Calculated properties

In₂BiYO₆ (P-3m1), 1 + 1 superlattice / mBJ / conduction-band effective mass: 0.57 m_e
AuCs₅Cl₄ (I4/mmm) / r2SCAN / conduction-band effective mass: 0.47 m_e
In₂Mg₃O₆ (R3m) / AK13 / conduction-band effective mass: 0.55 m_e
C4H12Si (Pnma), at 2 GPa / rVV10 / conduction-band effective mass: 0.57 m_e
Pt₂NiRb₂S₄ (Fmmm) / r2SCAN+rVV10 / conduction-band effective mass: 1.50 m_e
MoKCs₂Br₄F₂ (I4/mmm) / PBEsol / conduction-band effective mass: 1.77 m_e
KSr2TaO5 (Immm) / r2SCAN / conduction-band effective mass: 2.20 m_e
zinc cyanamide (ZnCN₂) (R-3m) / WC / conduction-band effective mass: 0.69 m_e
GaTeSe₂ (P1) / r2SCAN+rVV10 / conduction-band effective mass: 0.54 m_e
Cs2AgMg2F7 (I4/mmm) / r2SCAN / conduction-band effective mass: 0.79 m_e
CuBaBr₃ (P2₁/c) / r2SCAN+rVV10 / conduction-band effective mass: 0.43 m_e
Ag₃Na₂Br₅ (C2/m) / PBEsol / conduction-band effective mass: 0.23 m_e
CuRbH₂F₈ (C2/m) / r2SCAN / conduction-band effective mass: 9.20 m_e
V₂CrFeO₈ (C2/m) / r2SCAN+U / conduction-band effective mass: 49.00 m_e
CrPb₂F₆ (P-1) / r2SCAN+U / conduction-band effective mass: 1.40 m_e
TlLi₂CsBr₆ (P1) / r2SCAN+rVV10 / conduction-band effective mass: 0.76 m_e
RbB₃H₈ (Cmcm) / r2SCAN / conduction-band effective mass: 1.30 m_e
Cu₂TlKBrCl₃ (P1) / r2SCAN / conduction-band effective mass: 5.40 m_e
C₂₄H₂₀N₂O₁₂ (P-1) / r2SCAN+rVV10 / conduction-band effective mass: 3.00 m_e
CdZnMg₂Li₄As₄ (I-42m) / LDA / conduction-band effective mass: 0.10 m_e
MoLu₂O₆ (I-42m) / r2SCAN+rVV10 / conduction-band effective mass: 2.58 m_e
Cu₂CeRb₂Se₄ (C2/m) / r2SCAN+rVV10 / conduction-band effective mass: 22.00 m_e
VCrLiO₄ (Imma) / r2SCAN+U / conduction-band effective mass: 4.10 m_e
In₂Cs₃I₅ (C2/m) / BLYP / conduction-band effective mass: 0.83 m_e
tellurium trioxide (TeO₃) (Pnma) / r2SCAN / conduction-band effective mass: 0.66 m_e
NbTl₃O₄ (Imm2) / r2SCAN / conduction-band effective mass: 0.76 m_e
Al₄InP₄As (R3m) / optB86b-vdW / conduction-band effective mass: 0.34 m_e
ZnBa₂TeS₅ (Cmc2₁) / r2SCAN+rVV10 / conduction-band effective mass: 0.46 m_e
Mn₂SiF₈ (C2/m) / r2SCAN+U / conduction-band effective mass: 0.55 m_e
Al₂MgCaO₅ (Cm) / PBEsol / conduction-band effective mass: 0.39 m_e
YMoN3 (Ama2) / r2SCAN / conduction-band effective mass: 0.87 m_e
BiSF (P6₃mc) / HSE06+D3(BJ) / conduction-band effective mass: 0.53 m_e